| Crystal | Space group | Theory | Result |
|---|---|---|---|
| SrVO(PO4) | C2/c | r2SCAN+U | E_VBM − E_VBM(opposite spin) 3.15 eV; absolute difference between majority- and minority-spin CBM energies 1.29 eV |
| rhombohedral Zn4Hg3Se3Te4 | R3m, #160 | PET-OMAD-S (machine-learned potential) | elastic constant C44 15.82 GPa; Poisson's ratio from the Hill-averaged bulk and shear moduli 0.341; longitudinal sound velocity vl (polycrystalline) 3.222 km s⁻¹; polycrystalline shear wave velocity 1.583 km s⁻¹; Debye temperature (elastic) 173.8 K |